rhombohedral CdMgTeSe (R3m)
functional: r2SCAN
CBM shift per unit temperature at 300 K excluding lattice expansion: -0.26 meV/K
zero-point shift ΔE_CBM excluding lattice expansion: -30 meV
phonon-induced CBM shift at T = 300 K in a fixed cell: -92 meV

N3SO2F (Cc), (001) surface
functional: r2SCAN+rVV10
surface formation energy: 0.17 J m⁻²

hexagonal Hf₄GeC₂Bi (P6̄m2)
functional: r2SCAN
resistivity–mean free path product along the worst axis: 49.1 ×10⁻¹⁶ Ω m²

monolayer BiOI on W(100)
functional: r2SCAN+rVV10 with HSE06 band edges
remark: the sheet didn't stay whole; this method failed a lab check: a barrier's change between two contacts, against spectra
Schottky barrier to the valence band: 2.732 eV

C12H14N2O2S4 (P21/c)
functional: r2SCAN+rVV10 shifted to the HSE06 gap
refractive index along the b axis at 589 nm: 1.82
index of refraction at 29° to the a-axis for a wavelength of 589 nm: 1.89
refractive index at 589 nm at 41° to the c axis: 4.30

Sc11Pd4Zn9 (Cmmm)
functional: r2SCAN
mean atomic volume: 18.2 Å^3/atom

tetragonal CaGeO₃ (I4₁/a), V_O defect, on the 16f position with (x, y, z) = (0.07, 0.33, 0.03)
functional: DD-RSH-CAM
remark: further charges may be stable
E(2+/0) - E_VBM: 4.27 eV
E_CBM - E(2+/0): 2.13 eV

monoclinic Ca₂Si₅N₈ (Cc)
functional: r2SCAN
C46: -6.0 GPa

I4/mmm In(001) on Pnma Pt3Ge2(101), fit 2
functional: r2SCAN+rVV10
work of separation: 1.92 J m⁻²
shortest interatomic distance across the interface: 2.67 Å
contact potential difference: -1.10 eV

orthorhombic TaLiO₃ (Pnma), Taᵢ defect
functional: r2SCAN with HSE06 band edges
remark: From another starting structure this defect rearranged the whole cell, so a lower form exists, its energies are upper limits, and its levels may be wrong
no. of unpaired e⁻ (charge +5): 0.00
no. of unpaired e⁻ (charge +3): 0.00
no. of unpaired e⁻ (charge +2): 1
no. of unpaired e⁻ (charge +1): 0.00

Mn5GaSe8 (F-43m)
functional: r2SCAN
remark: metallic, and in good metals electrons carry most of the heat
Pugh's ratio B/G: 3.47
longitudinal sound velocity vL: 4.11 km s⁻¹
transverse wave speed cT: 1.87 km s⁻¹
Debye-averaged speed of sound: 2.11 km s⁻¹
θD: 224 K
theoretical minimum κL: 0.55 W m-1 K-1

orthorhombic ZnPdY (Pnma)
functional: r2SCAN
CIE L*: 79
colour parameter a*: 1
colour coordinate b*: 7
CIELAB chroma: 7

NaAs (P212121)
functional: r2SCAN
mean atomic volume: 24.1 Å^3/atom

monoclinic C₁₂H₈CuN₄S₂ (C2/c)
functional: r2SCAN+rVV10
onset of opposite-spin states below the top of the valence band: 0.02 eV
opposite-spin conduction band edge above the CBM: 0.77 eV

monoclinic Sc₆SiAs₂Se₃ (C2/m)
functional: r2SCAN
C44: 79.2 GPa
C55: 52.0 GPa
C66: 48.6 GPa
C15: 14.2 GPa
C25: -6.9 GPa
C35: -5.3 GPa

rhombohedral TlRb₂NaCl₆ (R3̄)
functional: HSE06+BSE
ground-state direct-exciton binding energy: 1.322 eV
E_opt (first bright exciton): 2.330 eV